First-principles data

r2SCAN+rVV10 run on Mn2NaKO4 (P21/m) finished: unit cell volume (16 atoms) = 192.8 Å³, volume per atom = 12.05 Å³
optB88-vdW run on RbAgF6 (R-3m) finished: unit cell volume (hexagonal axes) = 388.7 Å³, number of atoms in the cell = 24
mBEEF run on V3Ru (Cmcm) finished: unit cell volume = 209.6 Å³, number of formula units Z = 4
r2SCAN+U run on TaCrO4 (Imma) finished: unit cell volume = 258.0 Å³, number of formula units Z = 4
HSEsol run on orthorhombic ZnSiN2 (Pna21) finished: unit cell volume = 161.6 Å³, number of atoms in the cell = 16
GGA-PBEsol run on Al8Ga2P4Sb5As (C2) finished: unit cell volume = 990.6 Å³, number of formula units Z = 2
GGA-PBEsol run on SbAlPAs (I41md) finished: unit cell volume (Z = 4) = 319.9 Å³
GGA-PBE run on Cs3BP2 (C2/c) finished: unit cell volume (Z = 4) = 912.5 Å³, volume per atom = 38.02 Å³
GGA-PBEsol run on VTa2CN2 (Pm) finished: unit cell volume (Z = 1) = 64.13 Å³
vdW-DF2 run on SnZn2Cu4GeSe8 (C2) finished: unit cell volume = 823.6 Å³, number of formula units Z = 2
GGA-PBEsol run on Pd2Cs4Te3Se (Pm) finished: unit cell volume = 352.4 Å³, number of atoms in the cell = 10
r²SCAN run on ZnInAsO4F2 (Pna21) finished: unit cell volume = 443.2 Å³, number of atoms in the cell = 36
GGA-PBEsol run on In4GeBi2S (I-42m) finished: unit cell volume = 520.0 Å³, number of formula units Z = 2
r2SCAN+rVV10 run on La3Ni2Ge2 (Immm) finished: unit cell volume = 327.2 Å³, number of atoms in the cell = 14
MACE-MPA-0+D3(BJ) (machine-learned potential) run on BiSbS3 (R3m) finished: unit cell volume (hexagonal axes, Z = 3) = 371.6 Å³
PET-OMAD-S (machine-learned potential) run on Al3PtRh2 (P4/mmm) finished: unit cell volume = 80.96 Å³, number of formula units Z = 1
MACE-MPA-0+D3(BJ) (machine-learned potential) run on AgCl (P63/mmc) finished: unit cell volume (4 atoms) = 100.6 Å³
BEEF-vdW run on Ag3TaS3Te (R3m) finished: unit cell volume (hexagonal axes) = 734.0 Å³, number of atoms in the cell = 24
HSE run on MgKSbBr5Cl (P1) finished: unit cell volume (9 atoms) = 313.0 Å³
PET-OMat-S (machine-learned potential) run on GaScGe (Cmcm) finished: unit cell volume = 223.1 Å³, number of atoms in the cell = 12
LDA run on Cs2AsF5 (I4mm) finished: unit cell volume (16 atoms) = 326.0 Å³
r2SCAN+rVV10 run on Mn6AlGe (C2/m) finished: unit cell volume = 206.7 Å³, number of formula units Z = 2
HSE run on Ti2ScN (R-3m) finished: unit cell volume (hexagonal axes, 12 atoms) = 178.3 Å³
rVV10 run on 2H-TaSe2 (P63/mmc) finished: unit cell volume (Z = 2) = 138.3 Å³